DFT results

Formula	Space group	Method	Result
CaAu2F12	P-4m2	r2SCAN+rVV10	unit-cell volume 233.8 Å³; number of atoms in the cell 15; volume per atom 15.59 Å³
Sn3Ge12Si	P3m1	MACE-MPA-0 (machine-learned potential)	unit-cell volume 405.2 Å³; number of formula units Z 1
MnFeCoNi	I-4m2	MEAM (force field)	unit-cell volume 92.23 Å³; number of formula units Z 2
Ge3Si	P2_1/m	HSE06	unit-cell volume 353.9 Å³; number of formula units Z 4; volume per atom 22.12 Å³
MgZn2Ir	Fm-3m	PBEsol	unit-cell volume (Z = 4) 228.4 Å³
KLaZrO4	P4/nmm	MACE-MPA-0 (machine-learned potential)	unit-cell volume 231.6 Å³; number of atoms in the cell 14
La5Y11O24	P1	r2SCAN	unit-cell volume 639.2 Å³; number of formula units Z 1
AsF5	I4/m	r2SCAN+D3(BJ)	unit-cell volume 151.3 Å³; number of formula units Z 2
Hf2Sn	I4/mcm	MACE-MPA-0 (machine-learned potential)	unit-cell volume 263.1 Å³; number of formula units Z 4
Ta3Hg	Pm-3n	PET-MAD-S 1.6 (machine-learned potential)	unit-cell volume 146.2 Å³; number of formula units Z 2
Pb4CdHgS4Se2	P1	MS1	unit-cell volume 332.9 Å³; number of formula units Z 1
Sr4SnTe5	I4/mmm	PET-OMat-S (machine-learned potential)	unit-cell volume 742.4 Å³; number of formula units Z 2; volume per atom 37.12 Å³
BaLa4Cu4FeO13	P4/m	r2SCAN+rVV10	unit-cell volume (23 atoms) 285.7 Å³; volume per atom 12.42 Å³
TiSnPt2S8	P2/m	vdW-DF3-opt1	unit-cell volume 231.3 Å³; number of atoms in the cell 12; volume per atom 19.28 Å³
InSn6Se8	R-3	r2SCAN+rVV10	unit-cell volume (hexagonal axes) 1304 Å³; number of formula units Z 3
Th2Fe17	R-3m	r2SCAN	unit-cell volume (hexagonal axes) 804.8 Å³; number of formula units Z 3; volume per atom 14.12 Å³